DFT results

When rhombohedral ordered Rb0.5Li0.5NbO3 in R3 is calculated with PBE, the cell volume (hexagonal axes) is 497.5 Å³ and the number of atoms in the cell is 30.
We ran HSE06+D3(BJ) on TiP4 in Cmmm and found that its cell volume is 151.2 Å³ and its number of atoms in the cell is 10.
When orthorhombic ScZr4Al in Cmmm is calculated with PET-MAD-S 1.6 (machine-learned potential), the cell volume is 264.9 Å³ and the number of atoms in the cell is 12.
We ran vdW-DF3-opt2 on tetragonal ZnHf4In5 in P4/mmm and found that its cell volume is 208.7 Å³, its number of atoms in the cell is 10 and its volume per atom is 20.87 Å³.
We ran PBEsol on monoclinic Al5InN2P4 in Pm and found that its cell volume is 209.4 Å³ and its number of formula units Z is 1.
When monoclinic W2CoPt8 in C2/m is calculated with r2SCAN, the cell volume (22 atoms) is 330.9 Å³.
We ran r2SCAN on orthorhombic Rh5In6 in Immm and found that its cell volume is 387.6 Å³ and its number of formula units Z is 2.
We ran PET-OMat-S (machine-learned potential) on Co2ZrSi2 in I4/mmm and found that its cell volume (Z = 2) is 135.6 Å³.
When monoclinic GeSiN2O in P21 is calculated with PBEsol, the cell volume is 129.0 Å³, the number of atoms in the cell is 10 and the volume per atom is 12.90 Å³.
When tetragonal K2CsOI in P4/mmm is calculated with r2SCAN, the cell volume (Z = 1) is 170.2 Å³.
When trigonal Ti4CP2N in P-3m1 is calculated with PBEsol, the cell volume is 96.28 Å³ and the number of atoms in the cell is 8.
When rhombohedral MgZr2C in R3m is calculated with MACE-MPA-0 (machine-learned potential), the cell volume (hexagonal axes, 12 atoms) is 226.6 Å³.
When C54 TiGe2 is calculated with r2SCAN, the cell volume is 379.6 Å³, the number of atoms in the cell is 24 and the volume per atom is 15.82 Å³.
When sapphire (Al2O3) is calculated with rigid-ion Morse (force field), the cell volume (hexagonal axes, Z = 6) is 250.1 Å³.
We ran r2SCAN on orthorhombic Ag2PdPtS4 in Pbam and found that its cell volume (16 atoms) is 309.3 Å³.
When Si4P3H7 in R3 is calculated with r2SCAN, the cell volume (hexagonal axes, Z = 3) is 696.4 Å³.